Computed values

Compound; Space group; Theory; Result
RuCa₃O₆; P2₁/c, no. 14; HSE06; "effective mass of holes mh along the highest-mass direction 13 mₑ; hole density-of-states effective mass 5.1 mₑ; effective density of states in the valence band at room temperature 2.8e+20 cm^-3"
OsMgAcO₆; P312, no. 149; r²SCAN shifted to the HSE06 gap; "n∞ 2.87; ε∞ 8.26; long-wavelength refractive-index anisotropy 0.574; 589 nm birefringence 1.575; direct absorption edge (α = 1 μm⁻¹) 1.31 eV"